Computed values

A Si atom occupying an O lattice site (Si_O) (next to 2 Mo and 1 Ni) in wolframite-type nickel molybdate (No. 13) (1-in-32 replacement) was studied in TM (remark: not the ground state), where its net magnetic moment of the simulation cell (spin only) equals 12 μB and its largest single-site spin moment (m_max) equals 1.482 μB.
Within DFT (PBEsol), a neutral N-on-C antisite (N_C) (3-fold site) in K3CuC4N4 (No. 161) (supercell size: 24 atoms) is found to have a net magnetic moment of the simulation cell (spin only) of 1 μB and a largest single-site spin moment (m_max) of 0.179 μB.